| compound | symmetry | functional | result |
|---|---|---|---|
| tetragonal TiNbSi | P4/nmm | DFT-HSE06 | unit-cell volume (6 atoms) 97.85 Å³ |
| hexagonal Cs2Te2 | P6_3/mmc | r2SCAN+rVV10 | unit-cell volume 400.1 Å³; number of formula units Z 2 |
| S | Pm-3m | PET-OMAD-S (machine-learned potential) | unit-cell volume (1 atom) 16.23 Å³ |
| 2H-Si0.5Ge0.5 | - | DFT-r2SCAN | unit-cell volume (4 atoms) 85.57 Å³ |
| TbCr2Si2 | I4/mmm | DFT-PBE | unit-cell volume 164.3 Å³; number of atoms in the cell 10; volume per atom 16.43 Å³ |
| tetragonal cobalt(II) iodide | I-4 | r2SCAN+U | unit-cell volume 1712 Å³; number of atoms in the cell 30; volume per atom 57.08 Å³ |
| orthorhombic CaRu2Sb3 | Cmcm | DFT-r2SCAN | unit-cell volume 518.2 Å³; number of atoms in the cell 24; volume per atom 21.59 Å³ |
| TaNbC | P3m1 | PET-OMAD-S (machine-learned potential) | unit-cell volume 41.13 Å³; number of formula units Z 1; volume per atom 13.71 Å³ |
| tetragonal ordered Hf0.75Zr0.25S2 | I-42m | DFT-PBEsol | unit-cell volume 478.1 Å³; number of atoms in the cell 24 |
| Cu2NiSnO4 | P2/m | DFT-HSE06 | unit-cell volume 97.83 Å³; number of atoms in the cell 8 |
| monoclinic ZnCoF5 | C2/c | r2SCAN+U | unit-cell volume (Z = 4) 339.4 Å³; volume per atom 12.12 Å³ |
| Cd5Cu | Cmmm | DFT-r2SCAN | unit-cell volume 235.2 Å³; number of formula units Z 2 |
| triclinic AlPTe2Se2 | P1 | MS-PBEl | unit-cell volume 194.4 Å³; number of formula units Z 1 |
| tetragonal HfAu2 | I4/mmm | DFT-r2SCAN | unit-cell volume 110.1 Å³; number of atoms in the cell 6 |
| orthorhombic Zr2VSi2Ge | Cmmm | DFT-HSE06 | unit-cell volume 199.5 Å³; number of atoms in the cell 12; volume per atom 16.63 Å³ |
| GeSi2O6 | C2 | MACE-MPA-0 (machine-learned potential) | unit-cell volume 244.8 Å³; number of formula units Z 2; volume per atom 13.60 Å³ |
| Hg3Se2Te | P3m1 | sX-LDA | unit-cell volume (Z = 1) 183.0 Å³ |
| orthorhombic sodium nitride | Pnma | DFT-r2SCAN | unit-cell volume 284.5 Å³; number of atoms in the cell 16 |
| MgCd3Te4 | Pc | DFT-HSE06 | unit-cell volume 558.4 Å³; number of atoms in the cell 16 |
| monoclinic GaAlInBP4 | Pm | DFT-r2SCAN | unit-cell volume (8 atoms) 152.4 Å³ |
| rhombohedral PbZnSeTe | R3m | DFT-PBE | unit-cell volume (hexagonal axes) 364.5 Å³; number of formula units Z 3 |
| orthorhombic Sc3Hf | Pmm2 | DFT-r2SCAN | unit-cell volume 95.72 Å³; number of atoms in the cell 4 |
| monoclinic In4SiO8 | C2/m | DFT-r2SCAN | unit-cell volume (26 atoms) 337.0 Å³ |
| YMo2Fe10 | Immm | DFT-PBE | unit-cell volume (26 atoms) 344.5 Å³; volume per atom 13.25 Å³ |
| MoSnSe4 | P2/m | DFT (LDA) | unit-cell volume (Z = 1) 133.1 Å³ |
| orthorhombic La3Al2Sn2 | Immm | DFT-PBEsol | unit-cell volume (Z = 2) 394.1 Å³ |
| triclinic Ba24AuZr5O36 | P1 | r2SCAN0 | unit-cell volume (66 atoms) 1220 Å³ |
| orthorhombic Ni5In2 | Cccm | HSE12s | unit-cell volume (Z = 4) 370.1 Å³ |
| trigonal LuTiTeO6 | P312 | DFT-PBE | unit-cell volume 113.6 Å³; number of atoms in the cell 9 |
| cubic TiCu5 | F-43m | DFT-r2SCAN | unit-cell volume (Z = 4) 299.8 Å³; volume per atom 12.49 Å³ |
| tetragonal LiAg2NbSe4 | P-42m | WC | unit-cell volume (Z = 1) 231.0 Å³ |
| orthorhombic CaIrInSn | Cmc2_1 | DFT-r2SCAN | unit-cell volume (16 atoms) 356.8 Å³ |